KMgBO3 (No. 15) was studied in r2SCAN, where its cell volume V (Z = 4) equals 278.5 Å³ and its volume per atom equals 11.60 Å³.